## Pb2K5S5 (space group C2/m, #12)
r²SCAN+rVV10 results
ħω_p: 0.90 eV
square root of the mean-square Fermi velocity: 2.26 ×10⁵ m/s
ρλ: 145 ×10⁻¹⁶ Ω m²
lowest Drude plasma frequency: 0.23 eV
largest principal plasma frequency: 1.49 eV
ρλ product along the best axis: 56.4 ×10⁻¹⁶ Ω m²

## Zn5Pd6Cr (space group Cmmm, #65)
r²SCAN results
ħω_p: 3.65 eV
square root of the mean-square Fermi velocity: 5.28 ×10⁵ m/s
ρλ: 21.6 ×10⁻¹⁶ Ω m²
lowest Drude plasma frequency: 2.71 eV
largest principal plasma frequency: 4.84 eV
ρλ product along the best axis: 13.4 ×10⁻¹⁶ Ω m²

## Sr2Pt3Al9 (space group C2/c)
r²SCAN results
ħω_p: 3.01 eV
square root of the mean-square Fermi velocity: 6.07 ×10⁵ m/s
ρλ: 35.0 ×10⁻¹⁶ Ω m²
lowest Drude plasma frequency: 1.93 eV
largest principal plasma frequency: 3.44 eV
ρλ product along the best axis: 27.3 ×10⁻¹⁶ Ω m²

## SnGa7In2 (space group Cmmm, #65)
r²SCAN results
ħω_p: 6.96 eV
square root of the mean-square Fermi velocity: 10.2 ×10⁵ m/s
ρλ: 11.0 ×10⁻¹⁶ Ω m²
lowest Drude plasma frequency: 5.88 eV
largest principal plasma frequency: 8.09 eV
ρλ product along the best axis: 8.58 ×10⁻¹⁶ Ω m²

## Ni15Cu4Ga (space group P4/mmm)
r²SCAN results
ħω_p: 4.60 eV
square root of the mean-square Fermi velocity: 3.41 ×10⁵ m/s
ρλ: 9.86 ×10⁻¹⁶ Ω m²
lowest Drude plasma frequency: 4.20 eV
largest principal plasma frequency: 4.79 eV
ρλ product along the best axis: 8.95 ×10⁻¹⁶ Ω m²

## Ni3Sc2Ge4 (space group Cmce, #64)
r²SCAN results
ħω_p: 3.28 eV
square root of the mean-square Fermi velocity: 3.43 ×10⁵ m/s
ρλ: 16.8 ×10⁻¹⁶ Ω m²
lowest Drude plasma frequency: 3.12 eV
largest principal plasma frequency: 3.37 eV
ρλ product along the best axis: 15.8 ×10⁻¹⁶ Ω m²

## YScZn17 (space group R3m)
r²SCAN results
ħω_p: 4.20 eV
square root of the mean-square Fermi velocity: 6.95 ×10⁵ m/s
ρλ: 20.2 ×10⁻¹⁶ Ω m²
lowest Drude plasma frequency: 4.16 eV
largest principal plasma frequency: 4.30 eV
ρλ product along the best axis: 20.0 ×10⁻¹⁶ Ω m²

## Cu2HfP2 (space group P-3m1, #164)
r²SCAN results
ħω_p: 2.60 eV
square root of the mean-square Fermi velocity: 6.30 ×10⁵ m/s
ρλ: 47.2 ×10⁻¹⁶ Ω m²
lowest Drude plasma frequency: 2.43 eV
largest principal plasma frequency: 2.91 eV
ρλ product along the best axis: 37.3 ×10⁻¹⁶ Ω m²

## CuCoMn4S8 (space group F-43m)
r²SCAN results
ħω_p: 2.04 eV
square root of the mean-square Fermi velocity: 3.08 ×10⁵ m/s
ρλ: 41.1 ×10⁻¹⁶ Ω m²
current spin polarization: 100 %

## Al4Ga3Sr2Ge (space group P-4m2, #115)
r²SCAN results
ħω_p: 4.92 eV
square root of the mean-square Fermi velocity: 9.46 ×10⁵ m/s
ρλ: 21.3 ×10⁻¹⁶ Ω m²
lowest Drude plasma frequency: 1.68 eV
largest principal plasma frequency: 5.91 eV
ρλ product along the best axis: 15.2 ×10⁻¹⁶ Ω m²

## IrSnAgS3 (space group Cmcm, #63)
r²SCAN results
ħω_p: 0.45 eV
square root of the mean-square Fermi velocity: 1.98 ×10⁵ m/s
ρλ: 516 ×10⁻¹⁶ Ω m²
lowest Drude plasma frequency: 0.42 eV
largest principal plasma frequency: 0.51 eV
ρλ product along the best axis: 415 ×10⁻¹⁶ Ω m²

## TaTi2Zr (space group P4/mmm, #123)
r²SCAN results
ħω_p: 3.58 eV
square root of the mean-square Fermi velocity: 3.23 ×10⁵ m/s
ρλ: 13.4 ×10⁻¹⁶ Ω m²
lowest Drude plasma frequency: 3.18 eV
largest principal plasma frequency: 3.77 eV
ρλ product along the best axis: 11.9 ×10⁻¹⁶ Ω m²

## Au4Ag4Ca (space group I4/mmm, #139)
r²SCAN results
ħω_p: 6.07 eV
square root of the mean-square Fermi velocity: 9.31 ×10⁵ m/s
ρλ: 13.3 ×10⁻¹⁶ Ω m²
lowest Drude plasma frequency: 5.53 eV
largest principal plasma frequency: 6.33 eV
ρλ product along the best axis: 12.4 ×10⁻¹⁶ Ω m²

## Zr5BiP2 (space group I4/mcm)
r²SCAN results
ħω_p: 2.38 eV
square root of the mean-square Fermi velocity: 3.06 ×10⁵ m/s
ρλ: 27.8 ×10⁻¹⁶ Ω m²
lowest Drude plasma frequency: 2.14 eV
largest principal plasma frequency: 2.80 eV
ρλ product along the best axis: 20.4 ×10⁻¹⁶ Ω m²

## IrRh3Ca2Sb4 (space group P-4m2, #115)
r²SCAN results
ħω_p: 3.74 eV
square root of the mean-square Fermi velocity: 4.57 ×10⁵ m/s
ρλ: 17.3 ×10⁻¹⁶ Ω m²
lowest Drude plasma frequency: 1.63 eV
largest principal plasma frequency: 4.43 eV
ρλ product along the best axis: 12.3 ×10⁻¹⁶ Ω m²

## Pd3Sr2Sb2 (space group C2/m, #12)
r²SCAN results
ħω_p: 3.47 eV
square root of the mean-square Fermi velocity: 5.27 ×10⁵ m/s
ρλ: 23.6 ×10⁻¹⁶ Ω m²
lowest Drude plasma frequency: 1.69 eV
largest principal plasma frequency: 4.65 eV
ρλ product along the best axis: 14.6 ×10⁻¹⁶ Ω m²

## Zr5TiZn6 (space group Cmmm)
r²SCAN results
ħω_p: 1.67 eV
square root of the mean-square Fermi velocity: 3.36 ×10⁵ m/s
ρλ: 61.7 ×10⁻¹⁶ Ω m²
lowest Drude plasma frequency: 1.62 eV
largest principal plasma frequency: 1.72 eV
ρλ product along the best axis: 59.1 ×10⁻¹⁶ Ω m²

## PdCrV (space group P4/nmm, #129)
r²SCAN results
ħω_p: 2.22 eV
square root of the mean-square Fermi velocity: 2.37 ×10⁵ m/s
ρλ: 29.3 ×10⁻¹⁶ Ω m²
lowest Drude plasma frequency: 1.57 eV
largest principal plasma frequency: 2.48 eV
ρλ product along the best axis: 22.7 ×10⁻¹⁶ Ω m²

## Ga4Ni5Y2 (space group Fmmm, #69)
r²SCAN results
ħω_p: 3.53 eV
square root of the mean-square Fermi velocity: 3.57 ×10⁵ m/s
ρλ: 15.2 ×10⁻¹⁶ Ω m²
lowest Drude plasma frequency: 2.81 eV
largest principal plasma frequency: 4.51 eV
ρλ product along the best axis: 10.6 ×10⁻¹⁶ Ω m²

## Ga3Zn4MgCa2 (space group P-4m2, #115)
r²SCAN results
ħω_p: 5.69 eV
square root of the mean-square Fermi velocity: 7.84 ×10⁵ m/s
ρλ: 12.4 ×10⁻¹⁶ Ω m²
lowest Drude plasma frequency: 5.40 eV
largest principal plasma frequency: 5.83 eV
ρλ product along the best axis: 11.3 ×10⁻¹⁶ Ω m²

## MoRh4Pt4 (space group P1)
r²SCAN results
ħω_p: 3.94 eV
square root of the mean-square Fermi velocity: 2.88 ×10⁵ m/s
ρλ: 10.0 ×10⁻¹⁶ Ω m²
lowest Drude plasma frequency: 3.55 eV
largest principal plasma frequency: 4.19 eV
ρλ product along the best axis: 9.12 ×10⁻¹⁶ Ω m²

## Ca2Ir2In3Al (space group Cm)
r²SCAN results
ħω_p: 4.26 eV
square root of the mean-square Fermi velocity: 5.68 ×10⁵ m/s
ρλ: 16.1 ×10⁻¹⁶ Ω m²
lowest Drude plasma frequency: 2.80 eV
largest principal plasma frequency: 4.96 eV
ρλ product along the best axis: 11.5 ×10⁻¹⁶ Ω m²

## Ta5Nb5Rh2 (space group C2/m)
r²SCAN results
ħω_p: 3.72 eV
square root of the mean-square Fermi velocity: 3.87 ×10⁵ m/s
ρλ: 15.1 ×10⁻¹⁶ Ω m²
lowest Drude plasma frequency: 3.50 eV
largest principal plasma frequency: 3.98 eV
ρλ product along the best axis: 13.0 ×10⁻¹⁶ Ω m²

## Y8Si3Te3Se (space group R-3m, #166)
r²SCAN+rVV10 results
ħω_p: 2.34 eV
square root of the mean-square Fermi velocity: 3.93 ×10⁵ m/s
ρλ: 38.6 ×10⁻¹⁶ Ω m²
lowest Drude plasma frequency: 2.01 eV
largest principal plasma frequency: 2.49 eV
ρλ product along the best axis: 34.5 ×10⁻¹⁶ Ω m²

## La4BaS5 (space group C2/m, #12)
r²SCAN+rVV10 results
ħω_p: 4.17 eV
square root of the mean-square Fermi velocity: 6.09 ×10⁵ m/s
ρλ: 17.7 ×10⁻¹⁶ Ω m²
lowest Drude plasma frequency: 3.63 eV
largest principal plasma frequency: 4.56 eV
ρλ product along the best axis: 15.5 ×10⁻¹⁶ Ω m²

## Ti6PdN4 (space group Cmcm, #63)
r²SCAN results
ħω_p: 2.78 eV
square root of the mean-square Fermi velocity: 2.79 ×10⁵ m/s
ρλ: 19.8 ×10⁻¹⁶ Ω m²
lowest Drude plasma frequency: 1.90 eV
largest principal plasma frequency: 3.51 eV
ρλ product along the best axis: 13.1 ×10⁻¹⁶ Ω m²

## Co8NiS8 pentlandite
r²SCAN results
ħω_p: 2.27 eV
square root of the mean-square Fermi velocity: 2.63 ×10⁵ m/s
ρλ: 25.9 ×10⁻¹⁶ Ω m²

## Ni3Dy2B6 (space group Cmmm, #65)
r²SCAN results
ħω_p: 3.31 eV
square root of the mean-square Fermi velocity: 3.78 ×10⁵ m/s
ρλ: 18.6 ×10⁻¹⁶ Ω m²
lowest Drude plasma frequency: 2.76 eV
largest principal plasma frequency: 3.60 eV
ρλ product along the best axis: 16.0 ×10⁻¹⁶ Ω m²

## AlSbSe4 (space group C2/m, #12)
r²SCAN+rVV10 results
ħω_p: 1.85 eV
square root of the mean-square Fermi velocity: 3.17 ×10⁵ m/s
ρλ: 54.4 ×10⁻¹⁶ Ω m²
lowest Drude plasma frequency: 1.50 eV
largest principal plasma frequency: 2.31 eV
ρλ product along the best axis: 39.6 ×10⁻¹⁶ Ω m²

## AlMnCr2 (space group Immm, #71)
r²SCAN results
ħω_p: 2.51 eV
square root of the mean-square Fermi velocity: 2.29 ×10⁵ m/s
ρλ: 20.0 ×10⁻¹⁶ Ω m²
lowest Drude plasma frequency: 2.18 eV
largest principal plasma frequency: 2.66 eV
ρλ product along the best axis: 17.2 ×10⁻¹⁶ Ω m²

## InZn2ZrHf (space group Amm2, #38)
r²SCAN results
ħω_p: 3.50 eV
square root of the mean-square Fermi velocity: 4.61 ×10⁵ m/s
ρλ: 19.0 ×10⁻¹⁶ Ω m²
lowest Drude plasma frequency: 3.20 eV
largest principal plasma frequency: 3.97 eV
ρλ product along the best axis: 15.1 ×10⁻¹⁶ Ω m²

## PtPd2Mo (space group I4/mmm, #139)
r²SCAN results
ħω_p: 5.31 eV
square root of the mean-square Fermi velocity: 5.26 ×10⁵ m/s
ρλ: 9.77 ×10⁻¹⁶ Ω m²
lowest Drude plasma frequency: 3.33 eV
largest principal plasma frequency: 6.06 eV
ρλ product along the best axis: 7.79 ×10⁻¹⁶ Ω m²